{"formula": "zinc monoxide", "experiment": "shear modulus 46.3 GPa (zincite, single crystal, 298 K, constant electric field), Young's modulus 119 GPa (ceramic, 298 K, 0.5% porosity), Poisson's ratio 0.35 (wurtzite, single crystal, average computed from measured stiffnesses), longitudinal speed of sound 6.4 km/s (zincite)", "xc": "PBEsol", "Hill-averaged shear modulus G_H [GPa]": 40.73, "VRH Young's modulus [GPa]": 111.8, "energy difference ΔE vs. the rock salt (B1) structure [meV per atom]": -110.2, "Poisson's ratio (Hill)": 0.372, "longitudinal acoustic velocity (polycrystalline average) [km s⁻¹]": 5.933}
{"formula": "antifluorite disodium telluride", "case": "[110] axis strained uniaxially by -0.8%", "xc": "PBEsol", "Hill-averaged shear modulus G_H [GPa]": 11.73, "VRH Young's modulus [GPa]": 29.59, "E_strained − E_unstrained [meV per atom]": 0.243, "uniaxial tensile stress (negative in compression) [GPa]": -0.239, "Poisson's ratio (Hill)": 0.261}
{"formula": "NbAlCO", "sg": "P3m1", "xc": "MACE-MPA-0 (machine-learned potential)", "Hill-averaged shear modulus G_H [GPa]": 28.76, "VRH Young's modulus [GPa]": 81.35, "second-order elastic constant C11 [GPa]": 187.0, "second-order elastic constant C12 [GPa]": 117.1, "second-order elastic constant C13 [GPa]": 135.4, "second-order elastic constant C33 [GPa]": 337.9}
{"formula": "GaBAs2", "sg": "R3m", "case": "-2.25% (0001) biaxial strain", "xc": "PBEsol", "Hill-averaged shear modulus G_H [GPa]": 60.86, "VRH Young's modulus [GPa]": 153.0, "second-order elastic constant C11 [GPa]": 184.8, "second-order elastic constant C12 [GPa]": 56.80, "second-order elastic constant C13 [GPa]": 56.87, "second-order elastic constant C33 [GPa]": 238.5}
{"formula": "wurtzite CdTe", "sg": "P63mc", "experiment": "CdTe (F-43m): shear modulus 14.2 GPa; CdTe (zincblende, F-43m): Young's modulus 37 GPa, Poisson's ratio 0.41, longitudinal speed of sound 3.4 km/s (300 K)", "xc": "PBEsol", "Hill-averaged shear modulus G_H [GPa]": 13.81, "VRH Young's modulus [GPa]": 37.30, "relative energy vs. the sphalerite-type polymorph [meV per atom]": 3.64, "Poisson's ratio (Hill)": 0.351, "longitudinal acoustic velocity (polycrystalline average) [km s⁻¹]": 3.215}
{"formula": "intermetallic ScNi", "sg": "Pm-3m", "xc": "PET-OMAD-S (machine-learned potential)", "Hill-averaged shear modulus G_H [GPa]": 46.70, "VRH Young's modulus [GPa]": 122.8, "second-order elastic constant C11 [GPa]": 160.4, "second-order elastic constant C12 [GPa]": 85.93, "second-order elastic constant C44 [GPa]": 54.32, "Poisson's ratio (Hill)": 0.315}
{"formula": "ordered Ta0.75Nb0.25C", "sg": "Pm-3m", "xc": "PET-OMAD-S (machine-learned potential)", "Hill-averaged shear modulus G_H [GPa]": 148.9, "VRH Young's modulus [GPa]": 383.1, "maximum zone-centre vibrational frequency of the computational cell [1/cm]": 624.5, "enthalpy of mixing ΔH_mix from the Fm-3m end members TaC and NbC [meV per atom]": -2.995, "Poisson's ratio (Hill)": 0.286, "longitudinal acoustic velocity (polycrystalline average) [km s⁻¹]": 6.197}
{"formula": "monoclinic zirconium(IV) oxide", "sg": "P2_1/c", "experiment": "shear modulus 97 GPa (monoclinic, polycrystal, extrapolated to zero porosity), Young's modulus 244.2 GPa (monoclinic, polycrystal, 298 K), Poisson's ratio 0.3 (monoclinic, ceramic); ZrO2 (phase not stated): longitudinal speed of sound 7020 m/s (ceramic, sample density 5.70 g/cm3), transverse speed of sound 3660 m/s (ceramic, sample density 5.70 g/cm3)", "xc": "PBEsol", "Hill-averaged shear modulus G_H [GPa]": 90.58, "VRH Young's modulus [GPa]": 232.6, "Poisson's ratio (Hill)": 0.284, "longitudinal acoustic velocity (polycrystalline average) [km s⁻¹]": 7.162, "polycrystalline shear wave velocity [km s⁻¹]": 3.933}
{"formula": "epsilon-hafnium(II) hydride", "sg": "I4/mmm", "xc": "PET-OMAD-S (machine-learned potential)", "Hill-averaged shear modulus G_H [GPa]": 30.72, "VRH Young's modulus [GPa]": 86.44, "second-order elastic constant C11 [GPa]": 216.2, "second-order elastic constant C12 [GPa]": 135.6, "second-order elastic constant C13 [GPa]": 133.5, "second-order elastic constant C33 [GPa]": 169.9}
{"formula": "CaAl2Se4", "sg": "I-4", "xc": "PET-OMAD-S+D3(BJ) (machine-learned potential)", "Hill-averaged shear modulus G_H [GPa]": 18.57, "VRH Young's modulus [GPa]": 47.55, "second-order elastic constant C11 [GPa]": 86.58, "second-order elastic constant C12 [GPa]": 20.77, "second-order elastic constant C13 [GPa]": 22.97, "second-order elastic constant C33 [GPa]": 39.23}
{"formula": "ScInGaN3 (scandium indium gallium nitride)", "sg": "P3m1", "xc": "PET-OMAD-S (machine-learned potential)", "Hill-averaged shear modulus G_H [GPa]": 93.32, "VRH Young's modulus [GPa]": 241.3, "second-order elastic constant C11 [GPa]": 342.4, "second-order elastic constant C12 [GPa]": 149.9, "second-order elastic constant C13 [GPa]": 97.64, "second-order elastic constant C33 [GPa]": 372.4}
{"formula": "intermetallic FeAg3", "sg": "Pm-3m", "xc": "MACE-MPA-0 (machine-learned potential)", "remark": "not the ground state", "Hill-averaged shear modulus G_H [GPa]": 30.75, "VRH Young's modulus [GPa]": 83.24, "maximum zone-centre vibrational frequency of the computational cell [1/cm]": 168.1, "mixing enthalpy (reference states: Ag and Fe, both in space group Fm-3m) [meV per atom]": 324.2, "Poisson's ratio (Hill)": 0.353, "longitudinal acoustic velocity (polycrystalline average) [km s⁻¹]": 3.798}
{"formula": "PdAsSe", "sg": "P2_13", "xc": "PET-OMAD-S (machine-learned potential)", "Hill-averaged shear modulus G_H [GPa]": 36.00, "VRH Young's modulus [GPa]": 96.73, "second-order elastic constant C11 [GPa]": 161.2, "second-order elastic constant C12 [GPa]": 73.86, "second-order elastic constant C44 [GPa]": 31.63, "Poisson's ratio (Hill)": 0.343}
{"formula": "HfAu2Al", "sg": "Fm-3m", "xc": "PET-OMAD-S (machine-learned potential)", "Hill-averaged shear modulus G_H [GPa]": 20.60, "VRH Young's modulus [GPa]": 59.01, "second-order elastic constant C11 [GPa]": 158.7, "second-order elastic constant C12 [GPa]": 138.7, "second-order elastic constant C44 [GPa]": 33.27, "Poisson's ratio (Hill)": 0.432}
{"formula": "ordered Sn0.5Ge0.25Si0.25", "sg": "P-4m2", "xc": "LDA", "Hill-averaged shear modulus G_H [GPa]": 41.13, "VRH Young's modulus [GPa]": 100.8, "second-order elastic constant C11 [GPa]": 122.4, "second-order elastic constant C12 [GPa]": 20.11, "second-order elastic constant C13 [GPa]": 41.37}
{"formula": "Sr2RuFeO6 (strontium ruthenium iron oxide)", "sg": "Fm-3m", "xc": "MACE-MPA-0 (machine-learned potential)", "Hill-averaged shear modulus G_H [GPa]": 72.12, "VRH Young's modulus [GPa]": 188.6, "second-order elastic constant C11 [GPa]": 265.4, "second-order elastic constant C12 [GPa]": 112.6, "second-order elastic constant C44 [GPa]": 69.41, "Poisson's ratio (Hill)": 0.308}